First-principles data

r²SCAN run on Ti2RuIn (P4/mmm) finished: mean net atomic charge of Ti from Bader analysis = 1.21 e, mean net atomic charge of Ru from Bader analysis = -1.63 e, mean net atomic charge of In from Bader analysis = -0.78 e
r²SCAN+rVV10 run on orthorhombic BaGdCuTe2Se (No. 63) finished: energy above the convex hull = 0.0 meV per atom, cohesive energy = 4.65 eV/atom, volumetric mass density = 6.61 g cm⁻³, formation energy E_f calculated with spin–orbit coupling (SOC) = -1.588 eV/atom
PBEsol run on rhombohedral V3Co4Zn (No. 166) finished: softest optical mode frequency at q = 0 (negative if unstable) = 133.7 cm^-1
B3LYP run on monoclinic CaV2O6 (No. 12), with r2SCAN cell and atomic positions (remark: it relaxed far from the starting structure) finished: calculated energy gap = 4.8 eV
r²SCAN+rVV10 run on orthorhombic AgCuSn2Te4 (No. 42) finished: Vzz(Sn) = 3.49 ×10²¹ V/m², η of the EFG at Sn = 0.63
r²SCAN+rVV10 run on tetragonal InGaN2 (No. 122), temperature: 300 finished: max. principal κL (300 K, BTE, r2SCAN) = 65.83 W/m·K, isotope-pure κph at T = 300 K, averaged over directions (BTE, r2SCAN) = 67.57 W/m·K, r2SCAN BTE 4ph share of heat-carrying phonon scattering at T = 300 K = 4.2 %, phonon mean free path at which the normalized cumulative κL reaches 0.5 (BTE with r2SCAN, T = 300 K) = 216.5 nm, κ_lat along the a axis at 300 K from the phonon Boltzmann equation in r2SCAN = 65.83 W/m·K, κ_lat,b (300 K, BTE, r2SCAN) = 65.83 W/m·K
r²SCAN run on Mo2Co21B6 (Fm-3m) finished: saturation magnetic polarisation Js = 1.03 T, spin polarization P at the Fermi energy = -44 %
r²SCAN+rVV10 run on C20H20I3N4O2Re (P-1) finished: conduction-band effective mass = 9.90 m₀
HSE06 run on cubic Rb2LiCuCl6 (No. 225) finished: calculated energy gap = 1.2 eV
r²SCAN run on tetragonal Y4CSe3 (No. 139) finished: Fermi-level DOS projected onto Y 4d orbitals (per eV per Y atom) = 0.59, Fermi-level DOS projected onto C 2p orbitals (per eV per C atom) = 0.096, Fermi-level DOS projected onto Se 4p orbitals (per eV per Se atom) = 0.051
r²SCAN with HSE06 band edges run on rhombohedral MgAl2TiO6 (No. 146), Si_{Al} center, crystallographic site 3a located at 0, 0, 0.21 finished: ZPL for capture of a valence-band hole (initial charge state 0) = 4.39 eV, Franck–Condon shift for hole capture at charge 0 = 0.45 eV, average phonon energy for hole capture in charge state 0 = 84 meV, Huang–Rhys factor S (lower bound, hole capture, q = 0) = 5.4, classical barrier height Eb for nonradiative h⁺ capture at q = 0 = 8.59 eV, free-to-bound emission peak (radiative hole capture, initial q = 0) = 3.94 eV
r²SCAN run on tetragonal Ag2HgSiS4 (No. 121) finished: B0 = 63 GPa
r²SCAN with HSE06 band edges run on W on CdS(10-10) (remark: this method failed a lab check: a barrier's change between two contacts on one III–V crystal; this method failed a lab check: a barrier's change between two nitrides or other such compounds on Si or Ge) finished: Ec − EF at the interface = -0.164 eV, EF − Ev at the interface = 2.33 eV
HSE06 run on monoclinic Rb2KRuF6 (No. 12) finished: calculated energy gap = 2.7 eV
r²SCAN+rVV10 run on C14H13Cl2NO2S (P-1) finished: Vzz(N) = -9.83 ×10²¹ V/m², η of the EFG at N = 0.31, N NQCC (absolute value) = 4.86 MHz, max. NQR freq. (N) = 4.02 MHz, Vzz(S) = 4.46 ×10²¹ V/m², η of the EFG at S = 0.16
r²SCAN run on Ac(HSO4)3 (P63) finished: energy above the convex hull = 0.0 meV per atom, cohesive energy = 4.56 eV/atom, volumetric mass density = 3.55 g cm⁻³, formation energy E_f calculated with spin–orbit coupling (SOC) = -1.740 eV/atom